Within r2SCAN+rVV10, MnAl(201) [P4/mmm]/Bi$_2$Te$_2$Se(0001) [R-3m] is found to have a shortest distance across of 2.58 Å and an interface dipole of -0.592 eV.

Within r2SCAN+rVV10, C$_{18}$H$_{26}$K$_2$N$_2$O$_4$S$_4$ in P-1 is found to have a quadrupole coupling size (N) of 4.25 MHz and a highest NQR line (N) of 3.20 MHz.

Within r2SCAN meta-GGA, the (201) surface of Mg15BeTe8S8 in C2 is found to have a surface energy of 0.48 J/m².

Within r2SCAN+rVV10, P4/mmm TiAlN2(001) [rock salt (100)] on Pm-3m RuAl(100) is found to have a work of separation of 6.36 J/m², a shortest distance across of 2.10 Å and a contact potential of -2.57 eV.

TlHCl in I4/mmm was studied in DFT-LDA, where its lowest optical phonon at the zone centre (negative if imaginary) equals -66.31 cm⁻¹.

ordered TlW$_{1.5}$Mo$_{0.5}$O$_6$ in C2/m was studied in HSE06 hybrid DFT, where its theoretical least direct gap equals 1.31 eV.

Within r2SCAN+rVV10, C18H17ClFNOS in P21 is found to have a quadrupole coupling size (N) of 4.92 MHz, a highest NQR line (N) of 3.94 MHz, a field gradient Vzz (S) of -26.4 ×10²¹ V/m², a field gradient's asymmetry (S) of 0.59, a quadrupole coupling size (S) of 44.3 MHz and a highest NQR line (S) of 23.4 MHz.

Within r2SCAN+SOC, holes in Sr$_2$PN$_3$ in Cmce is found to have a highest power factor over relaxation time (300 K) of 10 ×10¹⁰ W/(m K² s), a highest power factor over relaxation time (600 K) of 25 ×10¹⁰ W/(m K² s) and a highest power factor over relaxation time (900 K) of 37 ×10¹⁰ W/(m K² s).

Within r2SCAN+rVV10, C11H12Cl3NO3 in P-1 is found to have a theoretical least direct gap of 3.91 eV.

Pt$_2$Te$_3$(0001) [R-3m]/MgO(100) [Fm-3m] was studied in r2SCAN+rVV10 (remark: this method failed a lab check: work of separation), where its work of separation equals 0.35 J/m².

Within r2SCAN shifted to the HSE06 gap, Y$_6$AmO$_{12}$ in R-3 is found to have a theoretical onset above band gap of 0.18 eV, an onset of direct absorption at 10 per μm of 2.83 eV, a direct absorption at 589 nm of 1.3 per μm and an efficiency of an ideal solar cell 0.5 μm thick by direct absorption of 18.4 %.

TiNb2Ge in Cmcm was studied in HSE06 hybrid DFT, where its theoretical band gap equals 0.00 eV.

Rb2BiInTe4 in I-42m was studied in r2SCAN+SOC, where its r2SCAN gap with the coupling equals 0.44 eV.

RbCeMnO$_4$ in Imma was studied in r2SCAN+U shifted to the HSE06 gap, where its refractive index at long wavelengths equals 2.05, its electronic permittivity equals 4.21, its refractive index at 589 nm equals 2.15, its birefringence at long wavelengths equals 0.226, its birefringence at 589 nm equals 0.252 and its onset of direct absorption at 1 per μm equals 2.63 eV.

Within r2SCAN meta-GGA, Sc$_8$Mg in Fmmm is found to have a resistivity times mean free path along worst axis of 49.2 ×10⁻¹⁶ Ω m² and a spin polarisation of current of 6 %.

CrPSe$_3$ in Pnma was studied in r2SCAN+rVV10, where its theoretical least direct gap equals 0.56 eV.

ZrSnBi in P4/nmm was studied in r2SCAN+rVV10, where its mean interband ε2 from 800 to 2500 nm equals 17.

Ba3PaTi2O9 in P-3m1 was studied in r2SCAN meta-GGA, where its theoretical band gap equals 0.00 eV.

Within r2SCAN meta-GGA, La$_3$NdO$_4$Se$_3$ in Amm2 is found to have a distance to the next valence band of 0.00 eV.

Within MACE-MPA-0 (machine-learned potential), ZnNi$_5$ in P-62m (remark: without LO-TO splitting) is found to have a highest zone-center phonon of 270 cm⁻¹.

Within r2SCAN meta-GGA, a neutral tungsten interstitial (W$_\text{i}$) in NbW$_3$S$_6$Se$_2$ in P-6m2 (36-atom cell) is found to have a density of states within about 0.4 eV of the Fermi level of 0.199 states/eV per atom.

A chemically disordered alloy of CuAl(S$_{1-x}$Se$_x$)$_2$ (x = 0.375) in I-42d was studied in HSE06 hybrid DFT, where its theoretical band gap equals 2.79 eV.

The (100) surface plane of TmBe$_{13}$ in Fm-3c (terminated by Tm over 2 Be) was studied in r2SCAN meta-GGA, where its work function equals 2.74 eV.

Within r2SCAN meta-GGA, orthorhombic MnFeP in Pnma is found to have a mean phonon frequency of 267 cm-1, a Debye temperature of the mean phonon frequency of 512 K, a widest phonon gap of 26 cm-1, a zero point energy of 49.6 meV/atom and an isochoric specific heat at 298 K of 0.455 J/(g K).

RbBrF2 in P63/mmc (+2% biaxial strain in the (0001) plane, other dimensions held) was studied in SevenNet-0 (machine-learned potential), where its energy relative to the unstrained cell equals 1.973 meV/atom and its mean in-plane stress, positive in tension equals 0.547 GPa.

Within r2SCAN meta-GGA, the (130) surface plane of Fe$_5$Co in Cmmm (terminated by Fe$_2$Co over 3 Fe) is found to have a work function of 3.78 eV.

the CuAlSe$_2$(101) [I-42d]/BN(0001) [P6$_3$/mmc] interface was studied in r2SCAN+rVV10 with HSE06 band edges, where its valence offset (film less substrate) equals 0.70 eV and its conduction offset (film less substrate) equals -2.51 eV.

Within r2SCAN meta-GGA, CaMgLuWO$_6$ in Cm (on the lattice of CaMgScWO6) is found to have a density of states within about 0.2 eV of the Fermi level of 0.465 states/eV per atom.

Sc$_3$Mg$_2$ in P4/mmm was studied in r2SCAN meta-GGA, where its permittivity at 633 nm (ε1) equals -0.62 and its permittivity at 633 nm (ε2) equals 18.

Within r2SCAN+SOC, holes in MoP$_4$ (molybdenum tetraphosphide) in C2/c (remark: The undoped crystal's own electrons and holes change the coefficient by 10 μV/K or more up to 10²⁰ per cm³ at 300 K, up to 10²⁰ at 600 K and up to 10²⁰ at 900 K, and the second set's often at heavier doping and lower temperature too. Those values, of which some even have their sign reversed, hang on the overlap, and on giving electrons and holes the same relaxation time. r2SCAN can close a real gap. HSE06 gives these bands a gap of 0.03 eV) is found to have a highest power factor over relaxation time (300 K) of 2.4 ×10¹⁰ W/(m K² s), a highest power factor over relaxation time (600 K) of 9.1 ×10¹⁰ W/(m K² s) and a highest power factor over relaxation time (900 K) of 18 ×10¹⁰ W/(m K² s).

Within HSE06 hybrid DFT, AgBiGeTe$_3$ in P2$_1$/m is found to have a theoretical band gap of 0.17 eV.

Ag2AlF5 in Cmcm was studied in r2SCAN shifted to the HSE06 gap, where its onset of direct absorption at 1 per μm equals 4.45 eV, its theoretical onset above band gap equals 0.75 eV, its onset of direct absorption at 10 per μm equals 6.70 eV, its direct absorption at 589 nm equals 0.00 per μm and its efficiency of an ideal solar cell 0.5 μm thick by direct absorption equals 0.0 %.